Computed values

Ba4CrPa3O12 (Im-3m); r²SCAN; E above hull: 133 meV atom⁻¹; cohesive energy per atom: 6.56 eV per atom; DOS at the Fermi level: 0.64 per eV per atom; bare electronic specific heat coefficient γ: 30.2 mJ/(mol K²); crystallographic density Dx: 7.51 g/cc; energy of formation including the spin-orbit interaction: -3.330 eV per atom
AuTiHfN (Cmcm); r²SCAN; E above hull: 0.0 meV atom⁻¹; cohesive energy per atom: 6.13 eV per atom; DOS at the Fermi level: 0.28 per eV per atom; bare electronic specific heat coefficient γ: 2.68 mJ/(mol K²); crystallographic density Dx: 12.64 g/cc; energy of formation including the spin-orbit interaction: -1.337 eV per atom
Al4CoFe3 (P4/mmm), under 2 GPa; PBEsol+DMFT; electronic heat capacity coefficient: 34.704 mJ/(mol K²)
LaTi4Se8 (C2); r²SCAN, quasi-harmonic to first order, at constant pressure, with the electrons' part, if any; heat capacity at constant pressure at 300 K (r2SCAN): 312 J/(mol K)
Co6GaAl5 (Cmmm); r²SCAN; E above hull: 0.0 meV atom⁻¹; cohesive energy per atom: 4.58 eV per atom; DOS at the Fermi level: 0.19 per eV per atom; bare electronic specific heat coefficient γ: 5.4 mJ/(mol K²); crystallographic density Dx: 6.76 g/cc
YGdPBr2 (P3m1); r²SCAN+rVV10; E above hull: 0.0 meV atom⁻¹; cohesive energy per atom: 5.04 eV per atom; DOS at the Fermi level: 0.24 per eV per atom; bare electronic specific heat coefficient γ: 2.85 mJ/(mol K²); crystallographic density Dx: 5.31 g/cc
a-Si0.38Ba0.28Pb0.22Te0.12O1.5; r²SCAN+rVV10 (remark: a learned potential made the glass); vibrational entropy at 300 K: 2.92 k_B per atom; zero-point energy per atom: 71.1 meV atom⁻¹
U2Rh3Si5 (Ibam); r²SCAN; E above hull: 0.0 meV atom⁻¹; cohesive energy per atom: 5.90 eV per atom; DOS at the Fermi level: 0.62 per eV per atom; bare electronic specific heat coefficient γ: 14.6 mJ/(mol K²); crystallographic density Dx: 9.27 g/cc; energy of formation including the spin-orbit interaction: -0.837 eV per atom
VGe2 (I4/mmm); PBEsol+DMFT; electronic heat capacity coefficient: 3.660 mJ/(mol K²)
NbSrO3 (Imma); r²SCAN; E above hull: 1 meV atom⁻¹; cohesive energy per atom: 6.44 eV per atom; DOS at the Fermi level: 0.25 per eV per atom; bare electronic specific heat coefficient γ: 2.90 mJ/(mol K²); crystallographic density Dx: 5.79 g/cc
Ir12RhFe3 (P4/mmm); r²SCAN; E above hull: 31 meV atom⁻¹; cohesive energy per atom: 6.62 eV per atom; DOS at the Fermi level: 0.83 per eV per atom; bare electronic specific heat coefficient γ: 31.0 mJ/(mol K²); crystallographic density Dx: 19.29 g/cc; energy of formation including the spin-orbit interaction: -0.074 eV per atom
SnFe2LaO6 (P1); r²SCAN+U; entropy of lattice vibrations at 50 K: 15 J/(mol K); entropy of lattice vibrations at 100 K: 52 J/(mol K); entropy of lattice vibrations at 200 K: 136 J/(mol K); entropy of lattice vibrations at 298 K: 209 J/(mol K); entropy of lattice vibrations at 600 K: 362 J/(mol K); entropy of lattice vibrations at 1000 K: 485 J/(mol K)
Sc3Ga3Si (Imm2); r²SCAN; E above hull: 70 meV atom⁻¹; cohesive energy per atom: 4.26 eV per atom; DOS at the Fermi level: 0.54 per eV per atom; bare electronic specific heat coefficient γ: 8.96 mJ/(mol K²); crystallographic density Dx: 4.67 g/cc
LiCm2IrO6 (P2_1/c); r²SCAN; E above hull: 0.0 meV atom⁻¹; cohesive energy per atom: 5.79 eV per atom; DOS at the Fermi level: 0.16 per eV per atom; bare electronic specific heat coefficient γ: 0.47 ×10⁻⁴ k_B/K per atom; crystallographic density Dx: 11.04 g/cc; total moment μ_tot: 12 μB per formula unit
CrNiMg6O8 (P4/mmm); r²SCAN+U; E above hull: 117 meV atom⁻¹; DOS at the Fermi level: 0.06 per eV per atom; bare electronic specific heat coefficient γ: 2.4 mJ/(mol K²); crystallographic density Dx: 4.24 g/cc
InGeSb (P3); a learned potential, harmonic, at constant volume, without any electrons' part, on a structure that the potential relaxed and DFT didn't; harmonic heat capacity at 298 K by a learned potential: 71.1 J/(mol K)